First-principles data

Calculations on ordered Mg0.2Cd0.8O (space group No. 82) with r2SCAN meta-GGA yield an electron effective mass of 0.17 m_e.
With HSE06 hybrid DFT, we obtain for holes in NaHoS2 (space group R-3m) a highest power factor over relaxation time (300 K) of 18 ×10¹⁰ W/(m K² s), a highest power factor over relaxation time (600 K) of 45 ×10¹⁰ W/(m K² s) and a highest power factor over relaxation time (900 K) of 69 ×10¹⁰ W/(m K² s).
Calculations on PdPrSb2 (space group No. 129) with r2SCAN+rVV10 yield a unscreened plasma energy of free electrons of 4.00 eV, a least unscreened plasma energy over polarisations of 2.38 eV, a lowest plasmon of 15.26 eV, a plasmonic quality −ε1/ε2 at 633 nm of 0.35, a sunlight absorbed by an opaque piece of 40 % and a daylight through a 10 nm film of 39 %.
Calculations on magnesium at the gallium position in SrLaGaO4 (strontium lanthanum gallate) (space group No. 107) with r2SCAN with HSE06 band edges (remark: further charges may be stable) yield a unpaired electrons (charge 0) of 1 and a unpaired electrons (charge -1) of 0.00.
With r2SCAN meta-GGA, we obtain for ZrPd3Si3 (space group Cmcm) a nearest neighbours (Si–Si) of 2.34 Å, a nearest neighbours (Pd–Si) of 2.40 Å and a nearest neighbours (Zr–Si) of 2.79 Å.
With r2SCAN meta-GGA, we obtain for Ba2Pt6AsP (space group R-3m) an elastic constant (C11) of 181 GPa, an elastic constant (C12) of 98.3 GPa, an elastic constant (C13) of 101 GPa, an elastic constant (C33) of 162 GPa, an elastic constant (C44) of 29.7 GPa and an elastic constant (C14) of -8.2 GPa.
Calculations on Hg2TlRbF8 (space group No. 10) with r2SCAN meta-GGA yield a formation energy of -1.96 eV/atom.
Calculations on the V3Ti–a-HfO2 interface with r2SCAN with HSE06 band edges (remark: a learned potential made the glass; doubtful) yield a hole barrier of 4.28 eV.
With r2SCAN + SOC, we obtain for C24H18Cu2I2N4O3 (space group No. 5) a r2SCAN gap with the coupling of 1.39 eV.
With r2SCAN meta-GGA, we obtain for IrNi5Co6 (space group No. 65) a sizes of spin moments (with spin-orbit coupling, Co) of 2.02 μB, a sizes of spin moments (with spin-orbit coupling, Ni) of 0.78 μB, a sizes of spin moments (with spin-orbit coupling, Ir) of 0.75 μB and a net spin moment (with spin-orbit coupling) of 15.72 μB per formula unit.
With r2SCAN+rVV10 shifted to the HSE06 gap, we obtain for (C4H6O4)(CH4N2S)2 (space group No. 2) a refractive index at long wavelengths of 1.70, an electronic permittivity of 2.90, a refractive index at 589 nm of 1.74, a birefringence at long wavelengths of 0.238, a birefringence at 589 nm of 0.244 and a Abbe number of 24.
Calculations on HfAg2Cs2S4 (space group No. 21) (calculated at 300 K) with r2SCAN+rVV10 yield a frequency below which heat is carried (50%) of 29 cm-1 and a frequency below which heat is carried (90%) of 92 cm-1.